{"formula": "Ba2Mn6O13", "sg": "C2/m", "xc": "PBE+U", "unit cell volume [Å³]": 533.4, "number of formula units Z": 2, "volume per atom [Å³]": 12.70}
{"formula": "monoclinic ZnCd5S4Se2", "sg": "Cm", "xc": "PET-OMat-S (machine-learned potential)", "unit cell volume (Z = 2) [Å³]": 631.4}
{"formula": "trigonal AlGa3N2P2", "sg": "P3m1", "xc": "LDA", "cell volume [Å³]": 122.7, "number of formula units Z": 1}
{"formula": "monoclinic trimagnesium diphosphide (Mg3P2)", "sg": "C2/m", "xc": "GGA-PBEsol", "cell volume V (30 atoms) [Å³]": 592.4}
{"formula": "Y2Hf2N3", "sg": "C2/m", "xc": "SevenNet-0 (machine-learned potential)", "volume of the conventional unit cell [Å³]": 214.6, "number of atoms in the cell": 14}
{"formula": "orthorhombic InAl3P2As2", "sg": "Pmm2", "xc": "GFN1-xTB (tight binding)", "volume of the unit cell [Å³]": 181.3, "number of formula units Z": 1, "volume per atom [Å³]": 22.66}
{"formula": "cubic Si3Ge5", "sg": "P-43m", "xc": "GFN1-xTB (tight binding)", "unit cell volume [Å³]": 187.4, "number of formula units Z": 1, "volume per atom [Å³]": 23.42}
{"formula": "rhombohedral SrPt4ZnSb", "sg": "R-3", "xc": "r²SCAN", "cell volume V (hexagonal axes) [Å³]": 780.8, "number of formula units Z": 6, "volume per atom [Å³]": 18.59}